Computed values

[r2SCAN meta-GGA] Y3Pt2Si4 [C2/m]: volume-normalised absorption cross-section of a small spherical particle in water over 400–700 nm = 19 μm²/μm³, volume-normalised absorption cross-section of a small spherical particle in water over 700–1350 nm = 6.8 μm²/μm³
[r2SCAN meta-GGA] NbNiSb [Pnma]: volume-normalised absorption cross-section of a small spherical particle in water over 400–700 nm = 12 μm²/μm³, volume-normalised absorption cross-section of a small spherical particle in water over 700–1350 nm = 4.8 μm²/μm³
[r2SCAN+rVV10] Ca5YSe6 [C2/m]: volume-normalised absorption cross-section of a small spherical particle in water over 400–700 nm = 0.87 μm²/μm³, volume-normalised absorption cross-section of a small spherical particle in water over 700–1350 nm = 16 μm²/μm³
[r2SCAN meta-GGA] Ca2Co2SiC [Immm]: volume-normalised absorption cross-section of a small spherical particle in water over 400–700 nm = 19 μm²/μm³, volume-normalised absorption cross-section of a small spherical particle in water over 700–1350 nm = 7.4 μm²/μm³
[r2SCAN+rVV10] Sr2AgAuAs2 [P-6m2]: volume-normalised absorption cross-section of a small spherical particle in water over 400–700 nm = 9.0 μm²/μm³, volume-normalised absorption cross-section of a small spherical particle in water over 700–1350 nm = 2.4 μm²/μm³
[r2SCAN meta-GGA] TiFeSi2 [Pbam]: volume-normalised absorption cross-section of a small spherical particle in water over 400–700 nm = 12 μm²/μm³, volume-normalised absorption cross-section of a small spherical particle in water over 700–1350 nm = 5.1 μm²/μm³
[r2SCAN meta-GGA] SrRuGa4 [Pmma]: volume-normalised absorption cross-section of a small spherical particle in water over 400–700 nm = 14 μm²/μm³, volume-normalised absorption cross-section of a small spherical particle in water over 700–1350 nm = 6.5 μm²/μm³
[r2SCAN meta-GGA] La5Au3Al17 [I4mm]: volume-normalised absorption cross-section of a small spherical particle in water over 400–700 nm = 13 μm²/μm³, volume-normalised absorption cross-section of a small spherical particle in water over 700–1350 nm = 4.4 μm²/μm³
[r2SCAN meta-GGA] Ag4SbS5 [I4/m]: volume-normalised absorption cross-section of a small spherical particle in water over 400–700 nm = 18 μm²/μm³, volume-normalised absorption cross-section of a small spherical particle in water over 700–1350 nm = 15 μm²/μm³
[r2SCAN meta-GGA] CaNi4Ga4 [P42/nmc]: volume-normalised absorption cross-section of a small spherical particle in water over 400–700 nm = 20 μm²/μm³, volume-normalised absorption cross-section of a small spherical particle in water over 700–1350 nm = 6.0 μm²/μm³
[r2SCAN meta-GGA] rock salt ruthenium monohydride: volume-normalised absorption cross-section of a small spherical particle in water over 400–700 nm = 14 μm²/μm³, volume-normalised absorption cross-section of a small spherical particle in water over 700–1350 nm = 2.7 μm²/μm³
[r2SCAN meta-GGA] IrGa2Sn [Cmcm]: volume-normalised absorption cross-section of a small spherical particle in water over 400–700 nm = 11 μm²/μm³, volume-normalised absorption cross-section of a small spherical particle in water over 700–1350 nm = 3.9 μm²/μm³
[r2SCAN meta-GGA] Sc6Sn2CN [P4/mmm]: volume-normalised absorption cross-section of a small spherical particle in water over 400–700 nm = 13 μm²/μm³, volume-normalised absorption cross-section of a small spherical particle in water over 700–1350 nm = 5.5 μm²/μm³
[r2SCAN+rVV10] Ba2In2Bi2Sb [C2/m]: volume-normalised absorption cross-section of a small spherical particle in water over 400–700 nm = 20 μm²/μm³, volume-normalised absorption cross-section of a small spherical particle in water over 700–1350 nm = 5.9 μm²/μm³
[r2SCAN meta-GGA] MgAg6Ga [P4/mmm]: volume-normalised absorption cross-section of a small spherical particle in water over 400–700 nm = 25 μm²/μm³, volume-normalised absorption cross-section of a small spherical particle in water over 700–1350 nm = 1.8 μm²/μm³
[r2SCAN meta-GGA] YCu4In6 [I-42m]: volume-normalised absorption cross-section of a small spherical particle in water over 400–700 nm = 11 μm²/μm³, volume-normalised absorption cross-section of a small spherical particle in water over 700–1350 nm = 3.5 μm²/μm³
[r2SCAN meta-GGA] ZrNiAl5 [P4/mmm]: volume-normalised absorption cross-section of a small spherical particle in water over 400–700 nm = 13 μm²/μm³, volume-normalised absorption cross-section of a small spherical particle in water over 700–1350 nm = 6.3 μm²/μm³
[r2SCAN meta-GGA] Pt5Cu2Si [Pbam]: volume-normalised absorption cross-section of a small spherical particle in water over 400–700 nm = 17 μm²/μm³, volume-normalised absorption cross-section of a small spherical particle in water over 700–1350 nm = 4.0 μm²/μm³
[r2SCAN meta-GGA] CaPt3Al5 [Cmcm]: volume-normalised absorption cross-section of a small spherical particle in water over 400–700 nm = 27 μm²/μm³, volume-normalised absorption cross-section of a small spherical particle in water over 700–1350 nm = 4.0 μm²/μm³
[r2SCAN meta-GGA] ordered Pd3Ga0.5Al0.5 [Cmmm]: volume-normalised absorption cross-section of a small spherical particle in water over 400–700 nm = 17 μm²/μm³, volume-normalised absorption cross-section of a small spherical particle in water over 700–1350 nm = 4.2 μm²/μm³
[r2SCAN meta-GGA] MgTaCo2 [Fm-3m]: volume-normalised absorption cross-section of a small spherical particle in water over 400–700 nm = 9.0 μm²/μm³, volume-normalised absorption cross-section of a small spherical particle in water over 700–1350 nm = 4.2 μm²/μm³
[r2SCAN meta-GGA] TiTaSi2As2 [P4mm]: volume-normalised absorption cross-section of a small spherical particle in water over 400–700 nm = 6.9 μm²/μm³, volume-normalised absorption cross-section of a small spherical particle in water over 700–1350 nm = 4.6 μm²/μm³
[r2SCAN meta-GGA] La5Ir2Ge5 [C2/m]: volume-normalised absorption cross-section of a small spherical particle in water over 400–700 nm = 16 μm²/μm³, volume-normalised absorption cross-section of a small spherical particle in water over 700–1350 nm = 6.8 μm²/μm³
[r2SCAN meta-GGA] Sr3Ag3Zn8 [Immm]: volume-normalised absorption cross-section of a small spherical particle in water over 400–700 nm = 20 μm²/μm³, volume-normalised absorption cross-section of a small spherical particle in water over 700–1350 nm = 3.3 μm²/μm³
[r2SCAN meta-GGA] ScGaSn [Cmcm]: volume-normalised absorption cross-section of a small spherical particle in water over 400–700 nm = 15 μm²/μm³, volume-normalised absorption cross-section of a small spherical particle in water over 700–1350 nm = 4.3 μm²/μm³
[r2SCAN meta-GGA] Sc4CSeS2 [P2/m]: volume-normalised absorption cross-section of a small spherical particle in water over 400–700 nm = 14 μm²/μm³, volume-normalised absorption cross-section of a small spherical particle in water over 700–1350 nm = 15 μm²/μm³
[r2SCAN meta-GGA] La2RuAg [P2/m]: volume-normalised absorption cross-section of a small spherical particle in water over 400–700 nm = 14 μm²/μm³, volume-normalised absorption cross-section of a small spherical particle in water over 700–1350 nm = 4.2 μm²/μm³
[r2SCAN meta-GGA] InTaS2 [P63/mmc]: volume-normalised absorption cross-section of a small spherical particle in water over 400–700 nm = 18 μm²/μm³, volume-normalised absorption cross-section of a small spherical particle in water over 700–1350 nm = 9.5 μm²/μm³
[r2SCAN meta-GGA] Nb14InSn [Cmmm]: volume-normalised absorption cross-section of a small spherical particle in water over 400–700 nm = 13 μm²/μm³, volume-normalised absorption cross-section of a small spherical particle in water over 700–1350 nm = 3.6 μm²/μm³
[r2SCAN meta-GGA] Sr2TlSi2 [Cmmm]: volume-normalised absorption cross-section of a small spherical particle in water over 400–700 nm = 19 μm²/μm³, volume-normalised absorption cross-section of a small spherical particle in water over 700–1350 nm = 12 μm²/μm³
[r2SCAN meta-GGA] CoNi6Cu2 [P-6m2]: volume-normalised absorption cross-section of a small spherical particle in water over 400–700 nm = 15 μm²/μm³, volume-normalised absorption cross-section of a small spherical particle in water over 700–1350 nm = 3.7 μm²/μm³
[r2SCAN meta-GGA] CoIrCuGe [F-43m]: volume-normalised absorption cross-section of a small spherical particle in water over 400–700 nm = 20 μm²/μm³, volume-normalised absorption cross-section of a small spherical particle in water over 700–1350 nm = 4.7 μm²/μm³